Fe<sub>5</sub>Pt<sub>2</sub>Ni (Pbam), neutral V<sub>Ni</sub>, periodic cell with 32 atoms; DFT-r2SCAN; mean outward shift of the defect site's first shell of neighbours: -0.022 Å; largest shift of a host atom: 0.081 Å
MnPt<sub>2</sub>Al<sub>4</sub> (R-3m), neutral Mn<sub>Al</sub> (11-fold site), periodic cell with 28 atoms; DFT-r2SCAN; mean outward shift of the defect site's first shell of neighbours: 0.006 Å; largest shift of a host atom: 0.082 Å
La2FeAlO6 (I4/m), neutral Al vacancy, 40-atom cell; DFT-PBEsol (remark: not the ground state); mean outward shift of the defect site's first shell of neighbours: 0.210 Å; largest shift of a host atom: 0.261 Å
Nb<sub>2</sub>WMoSi<sub>8</sub> (Cmm2), neutral V<sub>Si</sub> (next to 4 Nb, 5 Si and 1 W), periodic cell with 36 atoms; DFT-r2SCAN; mean outward shift of the defect site's first shell of neighbours: 0.025 Å; largest shift of a host atom: 0.096 Å
RuAuZn<sub>2</sub> (P4/mmm), neutral Au<sub>Zn</sub>, periodic cell with 32 atoms; DFT-r2SCAN; mean outward shift of the defect site's first shell of neighbours: 0.038 Å; largest shift of a host atom: 0.064 Å
HfSiC2 (P-4m2), neutral Hf vacancy, 32-atom cell; DFT-r2SCAN; mean outward shift of the defect site's first shell of neighbours: -0.394 Å; largest shift of a host atom: 1.017 Å
Rh5Pt (P-62m), neutral Rh vacancy (next to 2 Pt and 10 Rh), 36-atom cell; DFT-r2SCAN; mean outward shift of the defect site's first shell of neighbours: -0.048 Å; largest shift of a host atom: 0.062 Å
Nb2WMoSe8 (P3m1), neutral Se vacancy (site 7 of 8), 36-atom cell; r2SCAN+rVV10; mean outward shift of the defect site's first shell of neighbours: 0.228 Å; largest shift of a host atom: 0.528 Å